formula & space group & method & unit cell volume [Å³] & number of formula units Z \\
\hline
In2 Ni5 & Cccm & r2SCAN+rVV10 & 366.9 & 4 \\